{"compound": "MoCdTlF6", "space_group": "No. 163", "method": "r²SCAN+U", "Tl-site Vzz [×10²¹ V/m²]": -3.47, "electric field gradient asymmetry η at the thallium nucleus": 0.00, "Cd-site Vzz [×10²¹ V/m²]": 5.96, "electric field gradient asymmetry η at the cadmium nucleus": 0.00, "Mo-site Vzz [×10²¹ V/m²]": 1.92, "electric field gradient asymmetry η at the molybdenum nucleus": 0.00}
{"compound": "Tl2CaHfO6", "space_group": "R3", "method": "r²SCAN", "Ca-site Vzz [×10²¹ V/m²]": 1.14, "electric field gradient asymmetry η at the calcium nucleus": 0.00, "size of the Ca NMR quadrupolar coupling CQ [MHz]": 1.13, "Ca NQR frequency ν_NQR (highest line) [MHz]": 0.242, "Hf-site Vzz [×10²¹ V/m²]": 7.08, "electric field gradient asymmetry η at the hafnium nucleus": 0.00}